When N on Te's site in BiSb3Te6 (space group R-3m) (site 18h at 0.16 0.84 0.12) is calculated with r²SCAN+rVV10 with HSE06 band edges, the charge-state transition level (0/1−) referenced to the VBM is 0.00 eV and the charge-state transition level (0/1−) under the CBM is 0.52 eV.

When a Nb-on-Cu antisite defect in NbCuS3 (space group No. 62) is calculated with DD-RSH-CAM (remark: further charges may be stable), the charge-state transition level (3+/1+) referenced to the VBM is 0.53 eV, the charge-state transition level (3+/1+) under the CBM is 0.49 eV, the charge-state transition level (1+/0) referenced to the VBM is 0.75 eV and the charge-state transition level (1+/0) under the CBM is 0.27 eV.

We ran DFT-HSE06 on an interstitial H atom in BeCd4S5 (space group No. 82) and found that its charge-state transition level (1+/1−) referenced to the VBM is 2.15 eV and its charge-state transition level (1+/1−) under the CBM is 0.44 eV.

When an interstitial H atom in BiB2O4F (space group No. 145) is calculated with r²SCAN with HSE06 band edges (remark: further charges may be stable), the charge-state transition level (1+/1−) referenced to the VBM is 4.09 eV and the charge-state transition level (1+/1−) under the CBM is 1.86 eV.

We ran r²SCAN with HSE06 band edges on a Ge vacancy in orthorhombic BaGe2 (on the 4c site with fractional coordinates (0.42, 0.25, 0.59)) and found that its charge-state transition level (2+/1+) referenced to the VBM is 0.06 eV, its charge-state transition level (2+/1+) under the CBM is 0.93 eV, its charge-state transition level (1+/0) referenced to the VBM is 0.36 eV and its charge-state transition level (1+/0) under the CBM is 0.63 eV.

When an In-for-Cd substitution in ordered CdGeAs1.5P0.5 (space group No. 5) is calculated with DFT-HSE06, the charge-state transition level (1+/0) referenced to the VBM is 0.82 eV and the charge-state transition level (1+/0) under the CBM is 0.00 eV.

When the Ga–Y complex (Ga_Hf–Y_Hf) in ordered Hf0.5Zr0.5O2 (space group No. 7) (alloy in an ordered configuration) is calculated with DFT-HSE06 (remark: the host may rearrange around Ga_Hf–Y_Hf(+2); the host may rearrange around Ga_Hf–Y_Hf(+1)), the charge-state transition level (2+/1+) referenced to the VBM is 0.48 eV and the charge-state transition level (2+/1+) under the CBM is 5.10 eV.

When a N-for-S substitution in Cu2BaGeS4 (space group No. 152) (on the 6c site with fractional coordinates (0.09, 0.76, 0.5)) is calculated with DFT-HSE06, the charge-state transition level (0/1−) referenced to the VBM is 0.60 eV and the charge-state transition level (0/1−) under the CBM is 1.78 eV.

We ran r²SCAN with HSE06 band edges on a Ge vacancy in Mg3CaGeN4 (space group No. 8) and found that its charge-state transition level (2+/0) referenced to the VBM is 0.95 eV, its charge-state transition level (2+/0) under the CBM is 1.38 eV, its charge-state transition level (3−/4−) referenced to the VBM is 2.19 eV and its charge-state transition level (3−/4−) under the CBM is 0.13 eV.

When a Mg-on-As antisite defect in Mg2AsN3 (space group No. 36) is calculated with DFT-HSE06, the charge-state transition level (2−/3−) referenced to the VBM is 2.81 eV and the charge-state transition level (2−/3−) under the CBM is 1.29 eV.

We ran DFT-HSE06 on a S-for-O substitution in InO (space group No. 139) and found that its charge-state transition level (2+/0) referenced to the VBM is 0.62 eV and its charge-state transition level (2+/0) under the CBM is 1.01 eV.

We ran PBE0 on a Zr-for-Si substitution in quartz (SiO2) (space group No. 154) and found that its charge-state transition level (0/1−) referenced to the VBM is 7.90 eV.

When the Ge–Hf complex (Ge_La–Hf_La) in hexagonal La2O3 (space group No. 164) is calculated with PBE0 (remark: the host may rearrange around Ge_La–Hf_La(0)), the charge-state transition level (2+/0) referenced to the VBM is 3.68 eV.

We ran DFT-HSE06 on the Zn self-interstitial in ZnO (space group No. 186) (remark: further charges may be stable) and found that its charge-state transition level (2+/1+) referenced to the VBM is 2.31 eV, its charge-state transition level (2+/1+) under the CBM is 0.13 eV, its charge-state transition level (1+/0) referenced to the VBM is 2.41 eV and its charge-state transition level (1+/0) under the CBM is 0.03 eV.

When C on O's site next to C on O's site in monoclinic ZrO2 (space group P21/c) is calculated with DFT-r2SCAN (remark: C_O–C_O(+6) may not be converged; a level of C_O–C_O may be missing), the charge-state transition level (6+/4+) referenced to the VBM is 0.88 eV.

We ran r²SCAN with HSE06 band edges on the F self-interstitial in AuAgF4 (space group No. 140) and found that its charge-state transition level (0/1−) referenced to the VBM is 1.52 eV and its charge-state transition level (0/1−) under the CBM is 1.15 eV.